DFT results

With DFT-r2SCAN, we obtain for the hafnium zirconium silicide HfZrSi2 (Amm2) a stiffness coefficient c11 of 268 GPa, a stiffness coefficient c12 of 127 GPa, a stiffness coefficient c13 of 72.0 GPa, a stiffness coefficient c22 of 242 GPa, a stiffness coefficient c23 of 71.6 GPa and a stiffness coefficient c33 of 351 GPa. With DFT-r2SCAN, we obtain for intermetallic TiVTc2 (Fm-3m) an elastic shear modulus of 100 GPa and a Young's modulus E of 264 GPa. Calculations on the palladium silver boride Pd2AgB (R3m) with DFT-r2SCAN yield an interband imaginary permittivity ε″ at 3 eV of 7.6 and an interband imaginary permittivity ε″ at 5 eV of 6.1. With r2SCAN and HSE06, we obtain for the strontium zinc iridium oxide Sr2ZnIrO6 (P-1) a maximum polar LO phonon wavenumber of 741 1/cm. With r2SCAN+SOC, we obtain for positive charge carriers (holes) in Ca3P6O6N8 (P-3) a thermoelectric power (TEP) at 600 K with doping of 1e+18 per cubic centimetre of 679 uV/K, a thermoelectric power (TEP) at 600 K with doping of 1e+19 per cubic centimetre of 481 uV/K, a thermoelectric power (TEP) at 600 K with doping of 1e+20 per cubic centimetre of 283 uV/K and a thermoelectric power (TEP) at 600 K with doping of 1e+21 per cubic centimetre of 95 uV/K. With DFT-r2SCAN, we obtain for Li8Zn2Ge3 (R-3c) a bulk modulus K of 41 GPa. With DFT-r2SCAN, we obtain for Rb2RhCl2F4 (I4/mmm) a density of states effective mass for electrons of 9.1 m_e, an effective density of states in the conduction band at 300 K of 6.9e+20 cm^-3, a ΔE to next CB (same spin) of 1.90 eV, a separation between Ec↑ and Ec↓ of 1.47 eV, a hole mass of 3.6 m_e and a m*_DOS,h of 4.0 m_e. Calculations on Sr2Pt4Ge3Si (P-4m2) with DFT-r2SCAN yield a partial DOS of Sr 4d states at EF per eV and Sr atom of 0.37, a partial DOS of Pt 5d states at EF per eV and Pt atom of 0.31, a partial DOS of Ge 4s states at EF per eV and Ge atom of 0.043, a partial DOS of Ge 4p states at EF per eV and Ge atom of 0.42 and a partial DOS of Si 3p states at EF per eV and Si atom of 0.34.